DFT results

r2SCAN run on Sr3MgSi2O8 (space group C2/c) finished: splitting of the top two valence bands = 0.00 eV
r²SCAN+rVV10 run on RaHgBr4 (space group I41/amd) finished: splitting of the top two valence bands = 0.00 eV
r²SCAN+rVV10 run on SrCaMgAsP (space group Cmc2_1) finished: splitting of the top two valence bands = 0.04 eV
r²SCAN+rVV10 run on Sr2SnS4 (space group P2_1/m) finished: splitting of the top two valence bands = 0.17 eV
r2SCAN run on Zn2SnGeN4 (space group I-4) finished: splitting of the top two valence bands = 0.00 eV
r2SCAN run on o-CsCu5S3 finished: splitting of the top two valence bands = 0.08 eV
r²SCAN+rVV10 run on KLiCeBr6 (space group P-31c) finished: splitting of the top two valence bands = 0.00 eV
r²SCAN+rVV10 run on SnSb4Te7 (space group P-3m1) finished: splitting of the top two valence bands = 0.27 eV
r2SCAN run on Ga2O(PO4) (space group P-1) finished: splitting of the top two valence bands = 0.72 eV
r2SCAN run on SrMoO3(HAsO4)·H2O (space group C2/c) finished: splitting of the top two valence bands = 0.00 eV
r2SCAN run on Ni2In-type SrH2 finished: splitting of the top two valence bands = 1.21 eV
r²SCAN+rVV10 run on Tl2AgNbS4 (space group Fddd) finished: splitting of the top two valence bands = 0.00 eV
r²SCAN+rVV10 run on Rb2KInSb2 (space group Ibam) finished: splitting of the top two valence bands = 0.01 eV
r²SCAN+rVV10 run on Cs3La2AcS6 (space group C2/m) finished: splitting of the top two valence bands = 0.00 eV
r²SCAN+rVV10 run on K4CaBr6 (space group R-3c) finished: splitting of the top two valence bands = 0.00 eV
r2SCAN run on LiZnRhF6 (space group P4_2nm) finished: splitting of the top two valence bands = 0.00 eV
r2SCAN run on LiMoS2 (space group P-1) finished: splitting of the top two valence bands = 0.11 eV
r²SCAN+rVV10 run on Ta3SeBr6Cl (space group P3m1) finished: splitting of the top two valence bands = 0.00 eV
r2SCAN run on La2Cr3O12 (space group Fddd) finished: splitting of the top two valence bands = 0.00 eV
r²SCAN+rVV10 run on C6H5NS4 (space group P2_1/c) finished: splitting of the top two valence bands = 0.00 eV
r²SCAN+rVV10 run on C9H12Cl2NO4P (space group P-1) finished: splitting of the top two valence bands = 0.00 eV
r²SCAN+rVV10 run on CaAcPTe (space group R3m) finished: splitting of the top two valence bands = 0.00 eV
r²SCAN+rVV10 run on C14H10Cl3NO4 (space group C2) finished: splitting of the top two valence bands = 0.06 eV
r²SCAN+rVV10 run on C12H6CdF2N2O4 (space group C2/c) finished: splitting of the top two valence bands = 0.00 eV